Calculated properties

We ran r2SCAN+rVV10 on C$_5$H$_{10}$N$_2$O (space group Cc, #9) and found that its phonon entropy at 50 K is 25 J/(mol K), its phonon entropy at 100 K is 63 J/(mol K), its phonon entropy at 200 K is 128 J/(mol K), its phonon entropy at 298 K is 182 J/(mol K), its phonon entropy at 600 K is 326 J/(mol K) and its phonon entropy at 1000 K is 477 J/(mol K).
When NbPaO$_5$ (space group Pbcm, #57) (element: O) is calculated with harmonic phonons in HSE06 (as a correction to r2SCAN's), the HSE06 ratio of the top to the bottom of the first phonon gap (1 if gapless) is 1, the harmonic ZPVE at the HSE06 level is 64.2 meV/atom, the HSE06 vibrational entropy S$_{vib}$ at 298 K is 146.3 J/(mol K), the heat capacity at 298 K in the harmonic approximation (HSE06) is 136.5 J/(mol K), the phonon band centre ω$_{av}$ of O at the HSE06 level is 400 1/cm and the average O force constant calculated with the HSE06 hybrid functional is 200 N/m.
When Co$_2$Mn (space group Fd-3m, #227) is calculated with r2SCAN meta-GGA, the E_above_hull is 66 meV/atom, the atomization energy per atom is 4.31 eV atom⁻¹, the electronic density of states at the Fermi level N(E$_F$) is 0.82 per eV per atom, the bare linear specific-heat coefficient γ$_b$ is 5.82 mJ/(mol K²) and the mass density is 7.80 g/cm3.
When Gd2GeO5 (space group C2/c) is calculated with r2SCAN meta-GGA, the phonon entropy at 50 K is 16.0 J/(mol K), the phonon entropy at 100 K is 52.0 J/(mol K), the phonon entropy at 200 K is 122.4 J/(mol K), the phonon entropy at 298 K is 179.2 J/(mol K), the phonon entropy at 600 K is 300.0 J/(mol K) and the phonon entropy at 1000 K is 396.8 J/(mol K).
When Sb$_2$F$_7$ (space group P2$_1$/m, #11) is calculated with r2SCAN+rVV10, the phonon entropy at 50 K is 34.2 J/(mol K), the phonon entropy at 100 K is 89.1 J/(mol K), the phonon entropy at 200 K is 183.6 J/(mol K), the phonon entropy at 298 K is 253.8 J/(mol K), the phonon entropy at 600 K is 396.9 J/(mol K) and the phonon entropy at 1000 K is 507.6 J/(mol K).
When Al$_3$Fe$_2$ (space group I4/mmm, #139) is calculated with r2SCAN meta-GGA, the E_above_hull is 56 meV/atom, the atomization energy per atom is 4.22 eV atom⁻¹, the electronic density of states at the Fermi level N(E$_F$) is 0.54 per eV per atom, the bare linear specific-heat coefficient γ$_b$ is 6.40 mJ/(mol K²) and the mass density is 5.15 g/cm3.
We ran r2SCAN meta-GGA on CuSi$_2$P$_3$ (space group Imm2, #44) and found that its phonon entropy at 50 K is 7.8 J/(mol K), its phonon entropy at 100 K is 31.2 J/(mol K), its phonon entropy at 200 K is 84.0 J/(mol K), its phonon entropy at 298 K is 129.0 J/(mol K), its phonon entropy at 600 K is 222.6 J/(mol K) and its phonon entropy at 1000 K is 297.0 J/(mol K).
We ran r2SCAN meta-GGA on ZnAuBaGe$_2$ (space group I-4m2, #119) and found that its E_above_hull is 25 meV/atom, its atomization energy per atom is 3.43 eV atom⁻¹, its electronic density of states at the Fermi level N(E$_F$) is 0.29 per eV per atom, its bare linear specific-heat coefficient γ$_b$ is 3.45 mJ/(mol K²), its mass density is 8.17 g/cm3 and its heat of formation with spin-orbit effects included is -0.497 eV atom⁻¹.
When CeNF (space group P4/nmm, #129) is calculated with r2SCAN meta-GGA, the molar heat capacity at constant volume at 50 K is 10.8 J/(mol K), the molar heat capacity at constant volume at 100 K is 31.2 J/(mol K), the molar heat capacity at constant volume at 200 K is 53.7 J/(mol K), the molar heat capacity at constant volume at 298 K is 63.3 J/(mol K), the molar heat capacity at constant volume at 600 K is 71.4 J/(mol K) and the molar heat capacity at constant volume at 1000 K is 73.5 J/(mol K).
We ran DFT (PBEsol) on ordered SrBr$_{1.5}$Cl$_{0.5}$ (space group P-4m2, #115) and found that its mean high-frequency relative permittivity is 3.329, its average linear thermal expansion coefficient at 300 K is 25.47 ppm/K, its Grüneisen coefficient at a temperature of 300 K is 1.956, its C$_p$ at 300 K is 76.50 J/(mol K), its entropy at 298.15 K is 135.03 J/(mol K) and its n$_∞$ (orientational average) is 1.825.
We ran r2SCAN meta-GGA on Ta4Mo3 (space group R-3m) and found that its E_above_hull is 0.0 meV/atom, its atomization energy per atom is 7.15 eV atom⁻¹, its electronic density of states at the Fermi level N(E$_F$) is 0.71 per eV per atom, its bare linear specific-heat coefficient γ$_b$ is 11.69 mJ/(mol K²), its mass density is 14.25 g/cm3 and its heat of formation with spin-orbit effects included is -0.193 eV atom⁻¹.
When MgCuBaF$_7$ (space group P2$_1$/c, #14) is calculated with r2SCAN meta-GGA, the phonon entropy at 50 K is 17 J/(mol K), the phonon entropy at 100 K is 62 J/(mol K), the phonon entropy at 200 K is 158 J/(mol K), the phonon entropy at 298 K is 235 J/(mol K), the phonon entropy at 600 K is 394 J/(mol K) and the phonon entropy at 1000 K is 517 J/(mol K).
We ran r2SCAN meta-GGA on FeMnYGe$_2$ (space group I-4m2, #119) and found that its E_above_hull is 9 meV/atom, its atomization energy per atom is 4.48 eV atom⁻¹, its electronic density of states at the Fermi level N(E$_F$) is 0.19 per eV per atom, its bare linear specific-heat coefficient γ$_b$ is 2.25 mJ/(mol K²) and its mass density is 6.66 g/cm3.
We ran r2SCAN meta-GGA on ordered In$_{2.5}$Ga$_{0.5}$S$_4$ (space group I-4, #82) and found that its phonon entropy at 50 K is 39.2 J/(mol K), its phonon entropy at 100 K is 98.0 J/(mol K), its phonon entropy at 200 K is 190.4 J/(mol K), its phonon entropy at 298 K is 253.4 J/(mol K), its phonon entropy at 600 K is 371.7 J/(mol K) and its phonon entropy at 1000 K is 459.9 J/(mol K).
We ran r2SCAN meta-GGA on CuZn$_2$P$_2$O$_8$ (space group P-1, #2) and found that its phonon entropy at 50 K is 13 J/(mol K), its phonon entropy at 100 K is 55 J/(mol K), its phonon entropy at 200 K is 146 J/(mol K), its phonon entropy at 298 K is 222 J/(mol K), its phonon entropy at 600 K is 400 J/(mol K) and its phonon entropy at 1000 K is 552 J/(mol K).
We ran r2SCAN meta-GGA on Al$_3$LaSrO$_7$ (space group Cmm2, #35) and found that its molar heat capacity at constant volume at 50 K is 34 J/(mol K), its molar heat capacity at constant volume at 100 K is 89 J/(mol K), its molar heat capacity at constant volume at 200 K is 167 J/(mol K), its molar heat capacity at constant volume at 298 K is 214 J/(mol K), its molar heat capacity at constant volume at 600 K is 270 J/(mol K) and its molar heat capacity at constant volume at 1000 K is 288 J/(mol K).
When B1 TiC is calculated with r2SCAN meta-GGA, the gravimetric heat capacity (T = 300 K) is 0.579 kJ/(kg K) and the electronic part of the specific heat is 0.2 J/(mol K).
When BaSiN2 (space group Cmce) is calculated with r2SCAN meta-GGA, the molar heat capacity at constant volume at 50 K is 16.0 J/(mol K), the molar heat capacity at constant volume at 100 K is 32.4 J/(mol K), the molar heat capacity at constant volume at 200 K is 54.8 J/(mol K), the molar heat capacity at constant volume at 298 K is 69.6 J/(mol K), the molar heat capacity at constant volume at 600 K is 88.8 J/(mol K) and the molar heat capacity at constant volume at 1000 K is 95.6 J/(mol K).
When RhNi7 (space group Fm-3m) (-1.6% biaxial strain in the (001) plane) is calculated with PBEsol+DMFT, the Sommerfeld coefficient γ is 104.48 mJ/(mol K²).
When Zn$_2$Pt$_2$Pd$_5$ (space group Cc, #9) is calculated with r2SCAN meta-GGA, the E_above_hull is 45 meV/atom, the atomization energy per atom is 4.16 eV atom⁻¹, the electronic density of states at the Fermi level N(E$_F$) is 1.00 per eV per atom, the bare linear specific-heat coefficient γ$_b$ is 21.15 mJ/(mol K²), the mass density is 13.22 g/cm3 and the heat of formation with spin-orbit effects included is -0.290 eV atom⁻¹.
We ran r2SCAN meta-GGA on GaLiSi (space group F-43m, #216) and found that its phonon entropy at 50 K is 4.8 J/(mol K), its phonon entropy at 100 K is 18.3 J/(mol K), its phonon entropy at 200 K is 48.6 J/(mol K), its phonon entropy at 298 K is 72.9 J/(mol K), its phonon entropy at 600 K is 121.2 J/(mol K) and its phonon entropy at 1000 K is 158.7 J/(mol K).
We ran r2SCAN meta-GGA on NiInSb (space group F-43m, #216) and found that its frequency of the lowest Γ-point optical mode (negative values denote imaginary frequencies) is 140.2 1/cm, its average linear thermal expansion coefficient at 300 K is 14.61 ppm/K, its Grüneisen coefficient at a temperature of 300 K is 2.075, its C$_p$ at 300 K is 75.09 J/(mol K) and its entropy at 298.15 K is 118.35 J/(mol K).
When a (110) film of IrCo2Al (about 7 Å thick, with Cu for the outermost Al) is calculated with PBEsol+DMFT, the Sommerfeld coefficient γ is 33.400 mJ/(mol K²).
We ran r2SCAN meta-GGA on Sn$_2$In$_2$Sr (space group I4/mmm, #139) and found that its E_above_hull is 97 meV/atom, its atomization energy per atom is 2.91 eV atom⁻¹, its electronic density of states at the Fermi level N(E$_F$) is 0.45 per eV per atom, its bare linear specific-heat coefficient γ$_b$ is 5.35 mJ/(mol K²), its mass density is 5.98 g/cm3 and its heat of formation with spin-orbit effects included is -0.293 eV atom⁻¹.
When Al$_2$GeO$_5$ (space group Cmcm, #63) is calculated with r2SCAN meta-GGA, the molar heat capacity at constant volume at 50 K is 8.8 J/(mol K), the molar heat capacity at constant volume at 100 K is 36.8 J/(mol K), the molar heat capacity at constant volume at 200 K is 95.2 J/(mol K), the molar heat capacity at constant volume at 298 K is 132.8 J/(mol K), the molar heat capacity at constant volume at 600 K is 176.8 J/(mol K) and the molar heat capacity at constant volume at 1000 K is 190.4 J/(mol K).
When Pd$_3$MgBa$_2$As$_4$ (space group P-4m2, #115) is calculated with r2SCAN meta-GGA, the E_above_hull is 33 meV/atom, the atomization energy per atom is 3.85 eV atom⁻¹, the electronic density of states at the Fermi level N(E$_F$) is 0.33 per eV per atom, the bare linear specific-heat coefficient γ$_b$ is 7.8 mJ/(mol K²) and the mass density is 7.00 g/cm3.
We ran r2SCAN meta-GGA on Al$_2$SrS$_4$ (space group I422, #97) and found that its frequency of the lowest Γ-point optical mode (negative values denote imaginary frequencies) is 63.02 1/cm, its average linear thermal expansion coefficient at 300 K is 14.09 ppm/K, its in-plane (⊥ c) coefficient of linear thermal expansion at 300 K is 18.22 ppm/K, its α$_c$ at 300 K is 5.822 ppm/K, its Grüneisen coefficient at a temperature of 300 K is 1.067 and its C$_p$ at 300 K is 152.81 J/(mol K).
We ran r2SCAN meta-GGA on K$_3$B$_6$O$_{10}$Cl (space group R3m, #160) and found that its phonon entropy at 50 K is 30 J/(mol K), its phonon entropy at 100 K is 100 J/(mol K), its phonon entropy at 200 K is 220 J/(mol K), its phonon entropy at 298 K is 322 J/(mol K), its phonon entropy at 600 K is 568 J/(mol K) and its phonon entropy at 1000 K is 790 J/(mol K).
When W5Mo3 (space group Im-3m) is calculated with PBEsol+DMFT, the Sommerfeld coefficient γ is 10.112 mJ/(mol K²).
We ran PBEsol+DMFT on Co$_2$RhSc$_3$ (space group I4/mmm, #139) (under 4.5 GPa) and found that its Sommerfeld coefficient γ is 8.928 mJ/(mol K²).
When Tm$_2$CaS$_4$ (space group Pnma, #62) is calculated with r2SCAN meta-GGA, the phonon entropy at 50 K is 21.0 J/(mol K), the phonon entropy at 100 K is 68.6 J/(mol K), the phonon entropy at 200 K is 155.4 J/(mol K), the phonon entropy at 298 K is 217.7 J/(mol K), the phonon entropy at 600 K is 334.6 J/(mol K) and the phonon entropy at 1000 K is 422.8 J/(mol K).
When Sc2Pd3In5 (space group Cmc21) is calculated with r2SCAN meta-GGA, the E_above_hull is 60 meV/atom, the atomization energy per atom is 3.84 eV atom⁻¹, the electronic density of states at the Fermi level N(E$_F$) is 0.49 per eV per atom, the bare linear specific-heat coefficient γ$_b$ is 11.5 mJ/(mol K²) and the mass density is 8.01 g/cm3.